According to r2SCAN, monoclinic Ba₂Mn₂As₂O [No. 12] (600 K) has a 50% thermal conductivity accumulation frequency of 45 cm-1 and a 90% thermal conductivity accumulation frequency of 100 cm-1.

At the r2SCAN level, tetragonal NdRuGeF [No. 129] shows a modulus of rigidity (G) of 53 GPa and a tensile modulus of 138 GPa.

At the r2SCAN level, tetragonal Rh₃Ge [No. 140] shows a rhodium 4d density of states at the Fermi energy per eV per rhodium atom of 0.96, a germanium 4s density of states at the Fermi energy per eV per germanium atom of 0.064 and a germanium 4p density of states at the Fermi energy per eV per germanium atom of 0.11.

According to r2SCAN + SOC, monoclinic HfTi₂Pd₄As₄ [No. 6] (remark: The undoped crystal's own electrons and holes change the coefficient by 10 μV/K or more up to 10²⁰ per cm³ at 300 K, up to 10²¹ at 600 K and up to 10²¹ at 900 K, and the second set's often at heavier doping and lower temperature too. Those values, of which some even have their sign reversed, hang on the overlap, and on giving electrons and holes the same relaxation time. r2SCAN can close a real gap. HSE06 gives these bands no gap) has a S (undoped, third-best conducting axis, 300 K) of -31 μV K⁻¹, a S (undoped, third-best conducting axis, 600 K) of -32 μV K⁻¹ and a S (undoped, third-best conducting axis, 900 K) of -28 μV K⁻¹.